DFT results

## V$_2$Pt$_9$Ga [P4/mmm]
DFT (r2SCAN) results
magnetic moment per formula unit: 0.00 μB

## PrRuBN [P4/nmm]
DFT (r2SCAN) results
remark: 4f moments left out
magnetic moment per formula unit: 0.00 μB